Simulation summary

Within r²SCAN+U, CoV3(PO4)4 (P1, #1) is found to have a stiffness matrix element C11 of 114 GPa, a stiffness matrix element C12 of 10.6 GPa, a stiffness matrix element C13 of 32.3 GPa, a stiffness matrix element C22 of 164 GPa, a stiffness matrix element C23 of 1.9 GPa and a stiffness matrix element C33 of 129 GPa. Within HSE06, ordered BaGe1.5Si0.5O5 (P2_1, #4) is found to have a total magnetic moment per atom of 0.00 μB per atom. Within r2SCAN, Ca3Pd7Ga4 (C2/m, #12) is found to have an average Bader volume per Ca atom of 13.0 Å^3, an average Bader volume per Pd atom of 21.2 Å^3 and an average Bader volume per Ga atom of 15.9 Å^3. Within r2SCAN, CeNiGe (P6_3/mmc, #194) is found to have a stiffness matrix element C11 of 171 GPa, a stiffness matrix element C12 of 108 GPa, a stiffness matrix element C13 of 60.9 GPa, a stiffness matrix element C33 of 111 GPa and a stiffness matrix element C44 of 44.6 GPa. CaPbCl4 (P4/mmm) was studied in SevenNet-0 (machine-learned potential), where its elastic stiffness c44 equals 4.04 GPa, its Voigt-Reuss-Hill Poisson ratio ν_VRH equals 0.373, its longitudinal wave speed cL in a polycrystal equals 3.535 km/s, its isotropic aggregate VS equals 1.591 km/s and its Debye temperature from elastic constants equals 176.9 K. RbTlS4 (P1, #1) was studied in r²SCAN+rVV10, where its calculated spin-orbit-corrected direct band-gap energy equals 1.85 eV. type IV KGdP4O12 was studied in r2SCAN, where its K 3p PDOS per atom integrated over occupied states equals 6.0, its barycentre of the filled part of the K 3p band referenced to the valence band edge Ev equals -10.96 eV, its Gd 5d PDOS per atom integrated over occupied states equals 1.1, its barycentre of the filled part of the Gd 5d band referenced to the valence band edge Ev equals -3.36 eV, its Gd 4f PDOS per atom integrated over occupied states equals 7.0 and its barycentre of the filled part of the Gd 4f band referenced to the valence band edge Ev equals -1.77 eV. A thin (110)-oriented layer of EuIn4 (about 9 Å thick, with Mg for the outermost In) was studied in r²SCAN+SOC, where its maximum local spin moment equals 6.580 μ_B and its largest absolute orbital contribution to an atom's magnetic moment equals 0.208 μ_B. Within r²SCAN+rVV10, AuSnSe (Pnma, #62) is found to have an interband ε2 at 3 eV of 20 and an interband ε2 at 5 eV of 5.8. Within r2SCAN, AuAlCr4S8 (F-43m) is found to have an Au 5d PDOS per atom integrated over occupied states of 9.5, a barycentre of the filled part of the Au 5d band referenced to the valence band edge Ev of -3.30 eV, an Al 3p PDOS per atom integrated over occupied states of 1.6, a Cr 3d PDOS per atom integrated over occupied states of 4.7, a barycentre of the filled part of the Cr 3d band referenced to the valence band edge Ev of -2.21 eV and a S 3p PDOS per atom integrated over occupied states of 4.7. Within revTPSS, a Ni dopant on a Cr site in MgCr2O4 (I4_1/amd, #141) (1 in 8) (remark: doubtful: the moment doesn't fit the electron count, so bands are partly filled on this k-mesh) is found to have a total magnetic moment per cell of 1.422 μ_B and a maximum local spin moment of 2.725 μ_B. Within r2SCAN, Y2CSe (R3m) is found to have a F_vib(50 K) of 40 meV per atom, a F_vib(100 K) of 37 meV per atom, a F_vib(200 K) of 22 meV per atom, a F_vib(298 K) of -3 meV per atom, a F_vib(600 K) of -120 meV per atom and a F_vib(1000 K) of -335 meV per atom.